Within r²SCAN, LuCuSi(10-10) (P63/mmc) (top layer 2 Lu, then CuSi and, on the other side, top layer CuSi, then CuSi) is found to have a mean surface excess energy per unit area of 2.06 J m⁻² and a mean direction-averaged surface stress (tensile positive) of 1.2 N/m.

Hf8C5N3(01-12) (R-3m) (top layer Hf4C2N2, then Hf4C3N and, on the other side, top layer Hf4C3N, then Hf4C2N2) was studied in r²SCAN, where its mean surface excess energy per unit area equals 1.80 J m⁻² and its mean direction-averaged surface stress (tensile positive) equals 3.2 N/m.

Within r²SCAN, Ca2CuGe2(001) (C2/m) (top layer Ca, then Cu and, on the other side, top layer CaGe, then CaGe) is found to have a mean surface excess energy per unit area of 0.79 J m⁻² and a mean direction-averaged surface stress (tensile positive) of 0.7 N/m.

Within r2SCAN+rVV10, ordered HgSe0.75S0.25(100) (Pmn21) (top layer Hg2SeS, then Hg2Se2 and, on the other side, top layer Hg2Se2, then Hg2SeS) is found to have a mean surface excess energy per unit area of 0.26 J m⁻² and a mean direction-averaged surface stress (tensile positive) of 0.2 N/m.

Within r²SCAN, Ag6CrSiO8(001) (I41/amd) (top layer 4 Ag, then 4 O and, on the other side, top layer 4 O, then Ag) is found to have a mean surface excess energy per unit area of 0.81 J m⁻² and a mean direction-averaged surface stress (tensile positive) of 0.2 N/m.

Within r²SCAN, HoAu3Al7(10-11) (R-3c) (top layer Al, then AuAl) is found to have a mean surface excess energy per unit area of 1.35 J m⁻² and a mean direction-averaged surface stress (tensile positive) of 0.5 N/m.

The (011) surface of SrSnO3 (Imma) (ending in half a plane of O over Sr and, on the other side, ending in half a plane of O over Sn) was studied in r²SCAN, where its mean surface excess energy per unit area equals 1.74 J m⁻², its occupied surface-state energy relative to the VBM equals 0.28 eV, its bulk CBM minus lowest unoccupied surface-state energy equals 0.12 eV and its mean direction-averaged surface stress (tensile positive) equals 0.1 N/m.

Ti8C5(10-11) (R-3m) (top layer 4 Ti, then 3 C and, on the other side, top layer 2 C, then 4 Ti) was studied in r²SCAN, where its mean surface excess energy per unit area equals 3.46 J m⁻² and its mean direction-averaged surface stress (tensile positive) equals -0.6 N/m.

Within r2SCAN+rVV10, the (001) surface of VSe5 (Cmcm) (ending in half a plane of Se over Se and, on the other side, ending in half a plane of Se over Se and VSe) is found to have a mean surface excess energy per unit area of 0.40 J m⁻² and a mean direction-averaged surface stress (tensile positive) of 0.4 N/m.

The (100) surface of MgPt5Ge (P4/mmm) (ending in Pt3Ge over MgPt2 and, on the other side, ending in MgPt2 over Pt3Ge) was studied in r²SCAN, where its mean surface excess energy per unit area equals 1.89 J m⁻² and its mean direction-averaged surface stress (tensile positive) equals 2.4 N/m.

Within r²SCAN, orthorhombic Y3Ge5(031) (top layer half a layer of Ge, then Ge and Ge) is found to have a mean surface excess energy per unit area of 0.85 J m⁻² and a mean direction-averaged surface stress (tensile positive) of 1.3 N/m.

double perovskite Ca2MnWO6(001) (top layer O, then O and MnW and, on the other side, top layer O, then 2 Ca) was studied in r2SCAN+U, where its mean surface excess energy per unit area equals 1.27 J m⁻², its occupied surface-state energy relative to the VBM equals 0.49 eV and its mean direction-averaged surface stress (tensile positive) equals 0.6 N/m.

Within r²SCAN, the (103) surface of BaMg2InGa (I4mm) (ending in Mg over Ga and, on the other side, ending in Mg over In) is found to have a mean surface excess energy per unit area of 0.70 J m⁻² and a mean direction-averaged surface stress (tensile positive) of 0.0 N/m.

Within r²SCAN, Fe6Al2B(11-20) (P-62m) (top layer Fe, then 2 Fe and Al2B and, on the other side, top layer Fe, then 2 Fe) is found to have a mean surface excess energy per unit area of 2.21 J m⁻² and a mean direction-averaged surface stress (tensile positive) of 2.9 N/m.

Within r²SCAN, the (10-1) surface of Hf3ZrO8 (P1) (ending in 2 O over O and Hf and, on the other side, ending in 2 O over O and Zr) is found to have a mean surface excess energy per unit area of 1.76 J m⁻², an occupied surface-state energy relative to the VBM of 0.47 eV and a mean direction-averaged surface stress (tensile positive) of -0.7 N/m.

CaV4O10(011) (Pmm2) (top layer half a layer of O, then VO and O and, on the other side, top layer O, then O, O, V, V, half a layer of O and O) was studied in r²SCAN, where its mean surface excess energy per unit area equals 0.53 J m⁻² and its mean direction-averaged surface stress (tensile positive) equals 0.3 N/m.

NbIrS4(001) (Pmn21) (top layer 2 S, then 2 S and Nb2Ir2 and, on the other side, top layer S, then S, S, S and Nb2Ir2) was studied in r2SCAN+rVV10, where its mean surface excess energy per unit area equals 0.19 J m⁻², its cleavage energy equals 23.7 meV/Å² and its mean direction-averaged surface stress (tensile positive) equals 0.1 N/m.

The (11-20) surface of Ba2La3Si7 (P-62m) (ending in half a plane of La over Ba2Si and, on the other side, ending in half a plane of La over La) was studied in r²SCAN, where its mean surface excess energy per unit area equals 0.94 J m⁻² and its mean direction-averaged surface stress (tensile positive) equals 0.9 N/m.

The (001) surface of La2MgPt4Si3 (P-4m2) (ending in Pt over La and, on the other side, ending in MgSi over Pt) was studied in r²SCAN, where its mean surface excess energy per unit area equals 1.39 J m⁻² and its mean direction-averaged surface stress (tensile positive) equals 1.7 N/m.

Fe6GaGe(001) (P4/mmm) (top layer FeGe, then 2 Fe and, on the other side, top layer 2 Fe, then FeGa) was studied in r²SCAN, where its mean surface excess energy per unit area equals 2.08 J m⁻² and its mean direction-averaged surface stress (tensile positive) equals 2.3 N/m.

The (110) surface of FeAl3Si2 (Pbcn) (ending in Al2Si2 over Al and, on the other side, ending in Al over Si) was studied in r²SCAN, where its mean surface excess energy per unit area equals 1.32 J m⁻² and its mean direction-averaged surface stress (tensile positive) equals 3.2 N/m.

Within r²SCAN, Sr6Y2Al4O15(100) (C2) (top layer Sr, then O and, on the other side, top layer O, then SrYO and Al) is found to have a mean surface excess energy per unit area of 1.15 J m⁻² and a mean direction-averaged surface stress (tensile positive) of 0.5 N/m.

The (100) surface of ScFe4Al (F-43m) (ending in Sc over 2 Fe and, on the other side, ending in 2 Fe over Al) was studied in r²SCAN, where its mean surface excess energy per unit area equals 2.06 J m⁻² and its mean direction-averaged surface stress (tensile positive) equals 1.3 N/m.

The (110) surface of Nb6InSb (Pm-3) (ending in InSb over 2 Nb and, on the other side, ending in 2 Nb over 2 Nb and 2 Nb) was studied in r²SCAN, where its mean surface excess energy per unit area equals 2.06 J m⁻² and its mean direction-averaged surface stress (tensile positive) equals 3.1 N/m.